Calculated properties

MgTi₃N (space group Pm3̄m), at the lattice parameters of MgZr₃N
functional: DFT-PBEsol
mean density of states in a window of roughly ±0.2 eV centred on EF: 0.920 states/eV per atom

ErAsTe(001) surface (space group Pnma), top layer Er, then Te
functional: DFT-r2SCAN
remark: 4f levels left out
depth of empty surface states below the conduction band minimum: 0.13 eV
mean of the two principal surface stresses (tension positive): 0.1 N/m

BiTa₃O₉ (space group P2₁/m)
functional: DFT-r2SCAN
average volume per atom: 12.9 A^3/atom

FrRbCuAgTe₂ (space group C2/m)
functional: PET-MAD-S 1.6 (machine-learned potential)
bulk modulus: 26 GPa

Na6WO6 (space group R-3)
functional: DFT-r2SCAN
convex hull distance ΔE_hull: 5 meV per atom
E_coh per atom: 4.40 eV/atom
ρ: 4.17 g/cm^3
ΔHf (incl. SOC): -1.977 eV/atom

Cs2TlAs (space group P21/m), (010) surface, 5.0 Å film
functional: DFT-r2SCAN
surface energy: 0.18 J/m2

C₁₃H₁₇ClN₂O (space group P1̄)
functional: r2SCAN+rVV10
elastic constant C24: 1.7 GPa
elastic constant C25: -0.7 GPa
elastic constant C26: -1.5 GPa
elastic constant C34: -3.1 GPa
elastic constant C35: -0.1 GPa
elastic constant C36: -0.7 GPa

La₂Zn₂Al (space group Cmmm)
functional: DFT-r2SCAN
plasma frequency ωp: 3.99 eV
RMS Fermi velocity: 3.98 ×10⁵ m/s
interconnect figure of merit ρλ: 13.3 ×10⁻¹⁶ Ω m²
lowest plasma frequency ωp: 3.60 eV
highest plasma frequency ωp in any direction: 4.60 eV
resistivity–mean free path product along the best axis: 9.69 ×10⁻¹⁶ Ω m²

Mn₂Co₃As (space group P3̄m1), isolated Cu solute atom
functional: DFT-r2SCAN
Cu solution energy E_sol: 0.59 eV
solution enthalpy ΔH_sol of Cu at the solid solubility limit: 0.59 eV
Cu impurity relaxation volume Ω_rel: 6.7 Å3
change in heat of solution ΔH_sol on going from the elemental reference to saturation: 0.00 eV

Cu2Nb8O21 (space group C2/m)
functional: DFT-r2SCAN
ρ: 5.87 g/cm^3
ΔE vs. competing phases: 12 meV per atom
E_coh per atom: 6.48 eV/atom

low-temperature orthorhombic La₂NiO₄
functional: r2SCAN+U+rVV10
formation energy per atom: -3.04 eV/atom

LuHCl (space group R3̄m), n-type conduction
functional: HSE06 + spin-orbit coupling
thermopower S with 1e+18 carriers/cm³ at 600 K: -29 μV/K
thermopower S with 1e+19 carriers/cm³ at 600 K: -29 μV/K
thermopower S with 1e+20 carriers/cm³ at 600 K: -31 μV/K
thermopower S with 1e+21 carriers/cm³ at 600 K: -36 μV/K

Ca₂AuZn₆ (space group P3̄m1)
functional: DFT-PBEsol
lowest Γ-point phonon frequency excluding acoustic modes (imaginary reported as negative): 75.95 cm⁻¹

TiIr (space group Pmma)
functional: DFT-PBEsol
remark: doubtful: two programs disagree under PBEsol
n(589 nm): 3.886
extinction coefficient at 589 nm: 3.536
extinction coefficient at 193 nm: 2.444

HgCd2Se2S (space group Cmc21), Ni on Cd's site
functional: r2SCAN+rVV10 with HSE06 band edges
(+1/0) level relative to the valence band maximum: 0.27 eV
(+1/0) level's depth below the conduction band minimum: 0.93 eV

AgZn2GaO4 (space group Fmm2)
functional: DFT-r2SCAN
average volume per atom: 12.7 A^3/atom

Y₃Au₃Ga₈ (space group C2/m)
functional: DFT-r2SCAN
average volume per atom: 19.0 A^3/atom

NiB₂S₄O₁₆ (space group C2/c)
functional: r2SCAN+U
n(Ni 3d) per atom summed over filled states: 8.1
occupied Ni 3d band center relative to the valence band maximum: -2.22 eV
n(B 2p) per atom summed over filled states: 1.1
occupied B 2p band center relative to the valence band maximum: -7.94 eV
n(S 3p) per atom summed over filled states: 1.3
occupied S 3p band center relative to the valence band maximum: -6.67 eV

Sr₂RhGa (space group R3m)
functional: r2SCAN+rVV10
n(Rh 4d) per atom summed over filled states: 8.7
centroid of the occupied Rh 4d PDOS (EF = 0): -2.31 eV
n(Ga 4s) per atom summed over filled states: 1.5
centroid of the occupied Ga 4s PDOS (EF = 0): -6.61 eV
n(Ga 4p) per atom summed over filled states: 2.4
centroid of the occupied Ga 4p PDOS (EF = 0): -2.50 eV

FeRu3Si2 (space group P4/mmm)
functional: DFT-HSE06
calculated bandgap: 0.00 eV

NaCaIrH₆ (space group P4/nmm)
functional: HSE06+BSE
refractive index at λ = 589 nm from the Bethe–Salpeter equation: 2.127

K₂CdSn (space group Cmcm)
functional: DFT-r2SCAN
phonon band centre: 85 cm⁻¹
equivalent Debye temperature for the first phonon frequency moment: 163 K
largest frequency gap in the phonon band structure: 20 cm⁻¹
zero-point energy: 15.8 meV per atom
isochoric specific heat capacity (298 K): 0.317 J/g·K

BaMgP₂ (space group Cm)
functional: r2SCAN+rVV10
ρ: 3.71 g/cm^3

SrZrSbPO₈ (space group Cm)
functional: MS2
remark: doubtful: it includes the strain energy of another functional's geometry
formation energy per atom: -2.46 eV/atom